CaBiO2I (I4mm) by HSE06 -> unit cell dimension a 3.984 angstrom, c-axis lattice parameter 13.59 angstrom, mass per unit volume 6.279 g/cm^3, nearest-neighbor distance averaged over all atoms 2.495 angstrom
KAgF6 (R-3m) by r²SCAN -> c-axis lattice parameter 7.164 angstrom, mass per unit volume 3.646 g/cm^3, nearest-neighbor distance averaged over all atoms 2.013 angstrom, minimum first-shell distance around Ag 1.891 angstrom, maximum first-shell bond length around silver 1.891 angstrom
K2PdBr4 (P4/mmm) by r²SCAN -> Fröhlich coupling constant αh 7.0, dimensionless Fröhlich coupling strength for conduction electrons 3.5
BaMg8Ag4 (I4/mmm) by r²SCAN -> electronic DOS at the Fermi energy 0.54 per eV per atom
CuAu-ordered Ga2AsP (P-4m2), at 300 K by r²SCAN -> size of cubic forces relative to harmonic forces in per cent for classical thermal motion 16, percentage contribution of four-phonon processes to the scattering of heat-carrying phonons 8, percentage of lattice thermal conductivity from wave-like tunnelling 0.00
ordered Hg0.5Zn0.5O (R-3m), positive charge carriers (holes) by HSE06 + SOC -> thermopower at 900 K for a doping level of 1e+18 cm⁻³ 847 μV K⁻¹, thermopower at 900 K for a doping level of 1e+19 cm⁻³ 648 μV K⁻¹, thermopower at 900 K for a doping level of 1e+20 cm⁻³ 450 μV K⁻¹, thermopower at 900 K for a doping level of 1e+21 cm⁻³ 253 μV K⁻¹
K2PtTe2 (Immm) by r²SCAN+rVV10 shifted to the HSE06 gap -> calculated energy difference ΔE (absorption onset minus band gap) 0.95 eV, direct absorption onset at α = 10 μm⁻¹ 2.55 eV, absorption coefficient at 589 nm from direct transitions 0.00 per μm, maximum theoretical PV efficiency for a 0.5-micrometer-thick absorber (direct absorption only) 8.5 %
K2NiF4-type Ba2RuO4 (I4/mmm) by r²SCAN -> average volume per atom 15.5 Å³ per atom